DFT results

When CaMg6Sc (P-6m2) is calculated with r²SCAN, the volume of the conventional unit cell is 197.0 Å³ and the number of atoms in the cell is 8.
We ran GAM on CuSi (Immm) and found that its volume of the conventional unit cell is 108.3 Å³, its number of atoms in the cell is 8 and its volume per atom is 13.53 Å³.
We ran r²SCAN+U on orthorhombic Mo2O4(PO4) (P2_12_12_1) and found that its volume of the conventional unit cell (44 atoms) is 601.9 Å³.
We ran AM05 on rhombohedral Cu3TeS3Cl (R3m) and found that its volume of the conventional unit cell (hexagonal axes) is 476.0 Å³ and its number of formula units Z is 3.
When orthorhombic Ba3ThSe7 (Imm2) is calculated with optB86b-vdW, the volume of the conventional unit cell is 687.5 Å³ and the number of atoms in the cell is 22.
When AuPt2 (C2/m) is calculated with HSE12s, the volume of the conventional unit cell is 191.5 Å³, the number of formula units Z is 4 and the volume per atom is 15.96 Å³.
When monoclinic Al4P2SbAs (Pm) is calculated with SevenNet-l3i5 (machine-learned potential), the volume of the conventional unit cell is 189.4 Å³ and the number of formula units Z is 1.
We ran r²SCAN+rVV10 on BaMnPF (P4/nmm) and found that its volume of the conventional unit cell is 167.8 Å³ and its number of atoms in the cell is 8.
We ran SevenNet-l3i5 (machine-learned potential) on orthorhombic BeCdSeS (Pmm2) and found that its volume of the conventional unit cell (Z = 1) is 85.71 Å³.
We ran HSE06 on TlBiTe2 (R-3m) and found that its volume of the conventional unit cell (hexagonal axes) is 426.4 Å³ and its number of atoms in the cell is 12.
We ran r²SCAN on triclinic Cs2As2O5 (P1) and found that its volume of the conventional unit cell is 185.7 Å³, its number of formula units Z is 1 and its volume per atom is 20.63 Å³.
When trigonal strontium cerate (SrCeO3) (P3m1) is calculated with MACE-MPA-0 (machine-learned potential), the volume of the conventional unit cell is 78.58 Å³, the number of atoms in the cell is 5 and the volume per atom is 15.72 Å³.
When tetragonal cesium tetrabromomanganate(II) (Cs2MnBr4) (I4/mmm) is calculated with r²SCAN (remark: not the ground state), the volume of the conventional unit cell is 522.2 Å³, the number of atoms in the cell is 14 and the volume per atom is 37.30 Å³.
When tetragonal Ba2Sb (I4/mmm) is calculated with r²SCAN, the volume of the conventional unit cell (Z = 4) is 524.9 Å³ and the volume per atom is 43.74 Å³.
When tetragonal MoW3O12 (P4) is calculated with r²SCAN+rVV10, the volume of the conventional unit cell is 212.7 Å³ and the number of formula units Z is 1.
We ran WC on cubic ZnIn (Pm-3m) and found that its volume of the conventional unit cell is 40.54 Å³ and its number of formula units Z is 1.
When cubic La3Sn (Pm-3m) is calculated with r²SCAN+rVV10, the volume of the conventional unit cell is 125.8 Å³ and the number of formula units Z is 1.
We ran vdW-DF on rhombohedral ScInSe3 (R3m) and found that its volume of the conventional unit cell (hexagonal axes, Z = 3) is 438.6 Å³ and its volume per atom is 29.24 Å³.
When hexagonal Ca4Nb2O9 (P6_3/m) is calculated with r²SCAN+D3(BJ), the volume of the conventional unit cell (Z = 2) is 410.4 Å³ and the volume per atom is 13.68 Å³.
We ran r²SCAN on IrGa2O6 (Pnnm) and found that its volume of the conventional unit cell (18 atoms) is 194.3 Å³.
When tetragonal CsLiBr2 (P4/nmm) is calculated with PET-MAD-S 1.6 (machine-learned potential), the volume of the conventional unit cell is 266.7 Å³ and the number of formula units Z is 2.
We ran SCAN on L12 NbZn3 (Pm-3m) and found that its volume of the conventional unit cell is 58.45 Å³, its number of atoms in the cell is 4 and its volume per atom is 14.61 Å³.
When tetragonal Zn3SiAs2Se2 (P-4m2) is calculated with r²SCAN, the volume of the conventional unit cell is 176.7 Å³, the number of formula units Z is 1 and the volume per atom is 22.09 Å³.
We ran r²SCAN on monoclinic Li3CaTeI3 (Pm) and found that its volume of the conventional unit cell is 269.5 Å³ and its number of formula units Z is 1.